Computed values

[DFT (LDA)] WNb2Ge2Si4 (#12), uniaxial [001] strain of +3%, laterally clamped: density of states within about 0.2 eV of the Fermi level = 0.286 states/eV per atom
[DFT-r2SCAN] Ag4ZnGa2 (#71): width of hyperbolic range = 0.00 eV, mean interband ε2 from 800 to 2500 nm = 55
[r2SCAN+SOC] Ru2Ge3 (#116), holes (remark: The undoped crystal's own electrons and holes change the coefficient by 10 μV/K or more up to 10¹⁸ per cm³ at 600 K and up to 10¹⁹ at 900 K, and the second set's often at heavier doping and lower temperature too. Those values hang on the gap, and on giving electrons and holes the same relaxation time. HSE06 gives these bands a gap of 0.78 eV): highest power factor over relaxation time (with a coefficient of at least 100 microvolt per K, 300 K) = 2.7 ×10¹⁰ W/(m K² s), highest power factor over relaxation time (with a coefficient of at least 100 microvolt per K, 600 K) = 7.0 ×10¹⁰ W/(m K² s), highest power factor over relaxation time (with a coefficient of at least 100 microvolt per K, 900 K) = 13 ×10¹⁰ W/(m K² s)
[r2SCAN+rVV10 shifted to the HSE06 gap] CsLiNpBr6 (#163): onset of direct absorption at 1 per μm = 3.25 eV, calculated onset above band gap = 0.01 eV, onset of direct absorption at 10 per μm = 3.93 eV, direct absorption at 589 nm = 0.00 per μm, efficiency of an ideal solar cell 0.5 μm thick by direct absorption = 1.3 %
[DFT-r2SCAN] SrAu2Sn2 (C2/m): nearest neighbours (Au–Sn) = 2.76 Å, nearest neighbours (Sr–Au) = 3.46 Å
[DFT-r2SCAN] LaIrTe (F-43m): volume = 26 Å³/atom
[DFT-r2SCAN] CsZnPO4 (#33): density = 4.14 g/cm³
[r2SCAN+rVV10 with HSE06 band edges] Li(NH3)BH4 (Pnma), S on N's site, in equilibrium with the phases into which the crystal would decompose: formation energy with Fermi level at valence band top (charge +1) = -0.18 eV, formation energy with Fermi level at valence band top (charge 0) = 4.25 eV, formation energy with Fermi level at valence band top (charge -1) = 7.43 eV